According to r2SCAN, the InSnBi (100) surface in I4mm, #107 (9.0-Å-thick slab) has a work function of 4.1 eV.

According to r2SCAN+U, Fe5Ti2WO12 in P1 has a formation energy of -2.1 eV/atom.

At the r2SCAN+rVV10 level, GeSbTe3 in P21/m, #11 (P = 2 GPa) shows a lowest optical phonon at the zone centre (negative if imaginary) of 43.88 cm⁻¹.

At the r2SCAN+rVV10 level, TiSi2(010) (Cmcm) with a Ta3Al2C(100) overlayer shows a work of separation of 3.71 J/m², a shortest distance across of 1.90 Å and a contact potential of -0.11 eV.

At the HSE06 level, the neutral point defect V_Ge in Sr2Rh5Ge4 in Fmmm, #69 (33-atom simulation cell, with respect to the elemental phases) (remark: doubtful: it includes the strain energy of another functional's geometry) shows a formation energy of 2.7 eV.

At the r2SCAN level, SrTa4O11 in P6322, #182 shows a mean phonon frequency (Sr) of 151 cm-1, a mean phonon frequency (Ta) of 179 cm-1 and a mean phonon frequency (O) of 461 cm-1.

According to r2SCAN, the MgInBi (110) surface in F-43m, #216 (9.9-Å-thick slab) has a mean distance to the nearest neighbour of 2.982 Å, a distance between the film's outermost nuclei of 7.473 Å and a shortest distance between two atoms of 2.891 Å.

According to r2SCAN+rVV10, C3H5KO4 in P21/c, #14 has a bulk over shear modulus of 2.35, a longitudinal sound speed of 4.48 km/s, a transverse sound speed of 2.33 km/s, a mean sound speed of 2.61 km/s, a Debye temperature of 365 K and a minimum lattice thermal conductivity of 1.1 W/(m K).